Calculated properties

Crystal, Space group, Theory, Result
Sc2MgIr3, Cmmm, DFT (r2SCAN), "ħω_p (intraband, unscreened) 6.38 eV; lowest unscreened intraband plasma energy over electric-field directions 6.26 eV; lowest plasmon energy 12.23 eV; −ε_1/ε_2 at 633 nm 0.52; solar absorptance α_s (opaque) 38 %; visible light transmittance of a 10 nm film 33 %"
Y2SnP, R-3m, r2SCAN+rVV10, "ħω_p (intraband, unscreened) 3.66 eV; lowest unscreened intraband plasma energy over electric-field directions 2.27 eV; lowest plasmon energy 15.25 eV; solar absorptance α_s (opaque) 50 %; visible light transmittance of a 10 nm film 40 %; hyperbolic bandwidth 0.00 eV"
Nb6Mo5Ir, Immm, DFT (r2SCAN), "ħω_p (intraband, unscreened) 5.68 eV; lowest unscreened intraband plasma energy over electric-field directions 5.52 eV; lowest plasmon energy 11.63 eV; −ε_1/ε_2 at 633 nm 0.22; solar absorptance α_s (opaque) 34 %; visible light transmittance of a 10 nm film 16 %"
Ru2PdAl3, Cmmm, DFT (r2SCAN), "ħω_p (intraband, unscreened) 4.95 eV; lowest unscreened intraband plasma energy over electric-field directions 4.13 eV; lowest plasmon energy 20.56 eV; solar absorptance α_s (opaque) 47 %; visible light transmittance of a 10 nm film 28 %; hyperbolic bandwidth 0.00 eV"
In6Ga5Sn, C2/m, DFT (r2SCAN), "ħω_p (intraband, unscreened) 7.49 eV; lowest unscreened intraband plasma energy over electric-field directions 6.95 eV; lowest plasmon energy 12.17 eV; −ε_1/ε_2 at 633 nm 1.4; solar absorptance α_s (opaque) 15 %; visible light transmittance of a 10 nm film 12 %"
MgIrCuIn, F-43m, DFT (r2SCAN), "ħω_p (intraband, unscreened) 6.87 eV; lowest plasmon energy 13.73 eV; −ε_1/ε_2 at 633 nm 0.71; solar absorptance α_s (opaque) 32 %; visible light transmittance of a 10 nm film 41 %; mean imaginary part of the interband dielectric function from 800 to 2500 nm 29"
Ti5ZnAl2, I4/mmm, DFT (r2SCAN), "ħω_p (intraband, unscreened) 3.03 eV; lowest unscreened intraband plasma energy over electric-field directions 2.35 eV; lowest plasmon energy 16.12 eV; −ε_1/ε_2 at 633 nm 0.12; solar absorptance α_s (opaque) 40 %; visible light transmittance of a 10 nm film 24 %"
V5Mo4Re, P4/mmm, DFT (r2SCAN), "ħω_p (intraband, unscreened) 7.08 eV; lowest unscreened intraband plasma energy over electric-field directions 6.46 eV; lowest plasmon energy 11.42 eV; −ε_1/ε_2 at 633 nm 0.04; solar absorptance α_s (opaque) 34 %; visible light transmittance of a 10 nm film 16 %"